Compound & Symmetry & Functional & Near-Fermi-level density of states (DOS, window half-width ≈ 0.2 eV) [states/eV per atom] \\
\hline
In2 Pt1 Rh1 Ti2 & P$\bar{6}$m2 & MS-PBEl & 0.582 \\